PET-OMat-S (machine-learned potential) run on Al₃InP₃As (R3m, rhombohedral) finished: cell volume (hexagonal axes) = 547.8 Å³, number of atoms in the cell = 24
PET-MAD-S 1.6+D3(BJ) (machine-learned potential) run on NbIr₂BiS₈ (Pmn2₁, orthorhombic) finished: cell volume (24 atoms) = 491.8 Å³, volume per atom = 20.49 Å³
hybrid DFT (HSE06) run on ZnCu₂Sr₂O₂S₂ (I4/mmm, tetragonal) finished: cell volume (18 atoms) = 285.7 Å³
DFT (r2SCAN) run on Zn₃Tl₂Se₄ (Pmc2₁, orthorhombic) finished: cell volume = 907.6 Å³, number of atoms in the cell = 36, volume per atom = 25.21 Å³
GFN1-xTB (tight binding) run on GaAl₃In₂P₄As₂ (C2, monoclinic) finished: cell volume (24 atoms) = 556.2 Å³
SevenNet-l3i5 (machine-learned potential) run on In₆AsS₄ (Cmcm, orthorhombic) finished: cell volume = 1183 Å³, number of formula units Z = 4
r2SCAN+rVV10 run on ordered GeTe₀.₈₇₅Se₀.₁₂₅ (R3m, rhombohedral) finished: cell volume (hexagonal axes, 48 atoms) = 1285 Å³
DFT-PBE run on HfTiNb2O8 (Cm) finished: cell volume = 308.2 Å³, number of formula units Z = 2
DFT-PBEsol run on TiZrPbSrO₆ (P4mm, tetragonal) finished: cell volume = 131.8 Å³, number of atoms in the cell = 10
HSEsol run on Bi₂Sc₃ZrLa₄Sb₂ (C2, monoclinic) finished: cell volume = 679.3 Å³, number of atoms in the cell = 24
PET-OMat-S (machine-learned potential) run on ZnHgSeTe (R3m, rhombohedral) finished: cell volume (hexagonal axes, 12 atoms) = 361.1 Å³, volume per atom = 30.09 Å³
r2SCAN+D3(BJ) run on C18Cl12 (C2/c) finished: cell volume (120 atoms) = 2220 Å³, volume per atom = 18.50 Å³
DFT-PBEsol run on InAuRbCsCl₆ (F4̄3m, cubic) finished: cell volume (40 atoms) = 1112 Å³, volume per atom = 27.79 Å³
PET-OMAD-S (machine-learned potential) run on Al₃PN₂ (P3m1, trigonal) finished: cell volume = 79.41 Å³, number of formula units Z = 1
SevenNet-0 (machine-learned potential) run on IrSrBaO₄ (I4mm, tetragonal) finished: cell volume (14 atoms) = 211.6 Å³
DFT (r2SCAN) run on GaSmSrBaS₅ (Ima2, orthorhombic) finished: cell volume (Z = 4) = 866.9 Å³